{"formula": "hexagonal BaHOI", "sg": "P6_3mc, hexagonal", "xc": "DFT-PBEsol", "volume of the unit cell [Å³]": 202.7, "number of formula units Z": 2, "volume per atom [Å³]": 25.33}
{"formula": "tetragonal MnFeAl2", "sg": "P4/mmm, tetragonal", "xc": "DFT-PBEsol", "volume of the unit cell [Å³]": 48.50, "number of atoms in the cell": 4}
{"formula": "monoclinic Rb6Tl3As2P", "sg": "C2, monoclinic", "xc": "MACE-MPA-0+D3(BJ) (machine-learned potential)", "volume of the unit cell (Z = 2) [Å³]": 897.1}
{"formula": "monoclinic Nb6C2ON3", "sg": "Cm, monoclinic", "xc": "SevenNet-l3i5 (machine-learned potential)", "volume of the unit cell (24 atoms) [Å³]": 284.8}
{"formula": "rhombohedral BaPbO3", "sg": "R-3, rhombohedral", "xc": "DFT-PBEsol", "volume of the unit cell (hexagonal axes) [Å³]": 517.8, "number of formula units Z": 6}
{"formula": "AuAgGe4P4", "sg": "P2/c", "xc": "PET-OMat-S (machine-learned potential)", "volume of the unit cell (20 atoms) [Å³]": 405.8}
{"formula": "TaWSe3Te", "sg": "P3m1", "xc": "rev-vdW-DF2", "volume of the unit cell [Å³]": 135.1, "number of atoms in the cell": 6}
{"formula": "orthorhombic AuGa", "sg": "Pnma, orthorhombic", "xc": "DFT-PBEsol", "volume of the unit cell [Å³]": 140.3, "number of atoms in the cell": 8}
{"formula": "trigonal CaW2O6", "sg": "P-31m, trigonal", "xc": "DFT-PBEsol", "volume of the unit cell (Z = 1) [Å³]": 115.9}
{"formula": "tetragonal Li2BeGeSe4", "sg": "I-4, tetragonal", "xc": "DFT-r2SCAN", "volume of the unit cell [Å³]": 346.3, "number of formula units Z": 2}
{"formula": "cubic AuSnSb", "sg": "F-43m, cubic", "xc": "DFT-HSE06", "volume of the unit cell (12 atoms) [Å³]": 313.0}
{"formula": "MnTi2O4 spinel", "xc": "DFT-PBEsol", "volume of the unit cell [Å³]": 606.2, "number of formula units Z": 8, "volume per atom [Å³]": 10.82}
{"formula": "AlB2-type NbB2", "xc": "optB88-vdW", "volume of the unit cell [Å³]": 28.02, "number of atoms in the cell": 3}
{"formula": "monoclinic Sn8Nb7O24(AsO4)", "sg": "Cm, monoclinic", "xc": "r2SCANh", "volume of the unit cell [Å³]": 1240, "number of atoms in the cell": 88}
{"formula": "orthorhombic YFe4Ge2", "sg": "Pnnm, orthorhombic", "xc": "DFT-PBE", "volume of the unit cell [Å³]": 207.6, "number of atoms in the cell": 14}
{"formula": "monoclinic LiTlSSe", "sg": "Cc, monoclinic", "xc": "PET-OMat-S (machine-learned potential)", "volume of the unit cell (16 atoms) [Å³]": 419.9}